With DFT-PBE, we obtain for WMoO6 (Pmm2) a cell volume of 115.4 Å³ and a number of formula units Z of 1.

Calculations on Pb4Sn2Bi2O13 (Imm2) with DFT-PBEsol yield a unit cell volume of 634.6 Å³ and a number of atoms in the cell of 42.

With r²SCAN+rVV10, we obtain for NaZn3AlSe5 (P212121) a cell volume (Z = 4) of 901.6 Å³ and a volume per atom of 22.54 Å³.

Calculations on NaAlSnTe2Se2 (C2) with AM05 yield a cell volume (Z = 2) of 467.9 Å³.